DFT results

| Compound | Space group | System | Method | Result |
|---|---|---|---|---|
| NaNp2F9 | Pnma | - | hybrid DFT (HSE06) | theoretical direct band gap 3.73 eV |
| BaNi(PO4)2 | P-3 | - | r2SCAN+U | theoretical direct band gap 1.69 eV |
| Na3Sn2ClF6 | R-3c | based on the r2SCAN crystal structure | B3LYP | theoretical direct band gap 4.92 eV |
| RuSiO6 | P21/c | - | r2SCAN+rVV10 | theoretical direct band gap 2.60 eV |
| BiSb3Se6 | P21/m | - | hybrid DFT (HSE06) | theoretical direct band gap 1.08 eV |
| Rb2Li2SiO4 | P-1 | - | hybrid DFT (HSE06) | theoretical direct band gap 5.82 eV |
| BaSrTaN3 | C2/c | - | hybrid DFT (HSE06) | theoretical direct band gap 2.29 eV; theoretical E_g (with SOC) 2.28 eV; theoretical spin-orbit-corrected direct band-gap energy 2.28 eV |
| C21H25NO6 | P1 | - | hybrid DFT (HSE06) | theoretical direct band gap 4.35 eV; theoretical E_g (with SOC) 4.35 eV |